Simulation summary

| Crystal | Symmetry | Method | Switching barrier upper bound [meV/atom] | Polar well depth upper bound [meV/atom] | Non-polar reference's energy above the crystal [meV/atom] |
|---|---|---|---|---|---|
| CaY4Si3O13 | P6_3 | r2SCAN | 127 | 122 | 122 |